r2SCAN+rVV10 predicts that the NbSe2(0001) (P63/mmc)/Si(111) (Fd-3m) interface has a shortest interatomic distance across the interface of 2.34 Å.

r2SCAN+rVV10 predicts that the Co(0001) (P63/mmc)/AlSb(110) (F-43m) interface has a shortest interatomic distance across the interface of 2.41 Å and an interface dipole Δ of 0.59 eV.

r2SCAN+rVV10 gives the Cu(111) (Fm-3m)/SrCl2(111) (Fm-3m) interface a shortest interatomic distance across the interface of 2.50 Å and an interface dipole Δ of 0.755 eV.

r2SCAN+rVV10 gives the MgIn2S4(100) (Fd-3m)/SrBi2Ta2O9(100) (Cmc21) interface a shortest interatomic distance across the interface of 1.93 Å and an interface dipole Δ of 0.512 eV.

r2SCAN+rVV10 gives the LaRh2(111) (Fd-3m)/GaGeTe(0001) (R-3m) interface a shortest interatomic distance across the interface of 2.51 Å and an interface dipole Δ of -1.05 eV.

r2SCAN+rVV10 predicts that Ia-3 In2O3(100) on Fm-3m KF(100) has a shortest interatomic distance across the interface of 2.05 Å.

r2SCAN+rVV10 predicts that the Sb(0001) (R-3m)/La2SiO5(100) (P21/c) interface has a shortest interatomic distance across the interface of 2.99 Å and an interface dipole Δ of 0.723 eV.

r2SCAN+rVV10 gives Fm-3m Pt(111) on P63/mmc LaSeF(0001) a shortest interatomic distance across the interface of 2.35 Å and an interface dipole Δ of 0.448 eV.

r2SCAN+rVV10 gives P21/c MoO2(010) on R-3m LiRhO2(10-14) a shortest interatomic distance across the interface of 1.84 Å and an interface dipole Δ of 1.82 eV.

r2SCAN+rVV10 predicts that the YAg(100) (Pm-3m)/NbP(001) (I41md) interface has a shortest interatomic distance across the interface of 3.01 Å.

r2SCAN+rVV10 predicts that the Ti2O(01-11) (P-3m1)/RuAs2(010) (Pnnm) interface has a shortest interatomic distance across the interface of 2.52 Å and an interface dipole Δ of -1.33 eV.

r2SCAN+rVV10 predicts that the AuSn(0001) (P63/mmc)/BN(0001) (P63/mmc) interface has a shortest interatomic distance across the interface of 3.05 Å and an interface dipole Δ of 0.80 eV.